DFT results

At the derived from Berry phases for the Born charges (r2SCAN+U) level, Al4V2O9 (P-3c1, trigonal) shows a largest principal Born charge of V of 3.70 e.